Computed values

Sc2Ag3Ge3 (scandium silver germanide) in Amm2 was studied in r²SCAN, where its unit cell volume equals 584.0 Å³ and its number of formula units Z equals 4.
Within HSE, strontium hafnium selenide in P-1 is found to have a unit cell volume of 286.5 Å³ and a number of formula units Z of 2.
zinc-blende cadmium sulphide in F-43m was studied in PET-OMAD-S (machine-learned potential), where its cell volume (8 atoms) equals 197.9 Å³.
Within r²SCAN, Na2Ba2Po2O in I4/mmm is found to have a unit cell volume of 444.5 Å³, a number of atoms in the cell of 14 and a volume per atom of 31.75 Å³.
ZrVF6 (zirconium vanadium fluoride) in Fm-3m was studied in r²SCAN, where its unit cell volume (32 atoms) equals 538.9 Å³.
lanthanum niobate in Cmc21 was studied in r²SCAN, where its unit cell volume (24 atoms) equals 328.4 Å³ and its volume per atom equals 13.68 Å³.
Within rVV10, monoclinic thorium dicarbide is found to have a cell volume V (Z = 4) of 193.1 Å³.
Pt3Ga4Ge3 (platinum gallium germanide) in Im-3m was studied in r²SCAN, where its volume of the unit cell (40 atoms) equals 697.2 Å³ and its volume per atom equals 17.43 Å³.
Within r²SCAN, Lu3YMg2Cd2 intermetallic in P-4m2 is found to have a cell volume of 202.2 Å³ and a number of atoms in the cell of 8.
Within r²SCAN, LaMnAlGe2 (lanthanum manganese aluminum germanide) in I-4m2 is found to have a unit cell volume (10 atoms) of 198.3 Å³.
beta′-AgZn was studied in r²SCAN, where its volume of the conventional unit cell equals 31.09 Å³ and its number of formula units Z equals 1.
BaCu2Zn3 intermetallic in P6/mmm was studied in r²SCAN, where its volume of the conventional unit cell (Z = 1) equals 111.2 Å³.